First-principles data

With DFT-LDA, we obtain for vanadium diselenide in R3m a total magnetic moment of 0.27 μB per formula unit.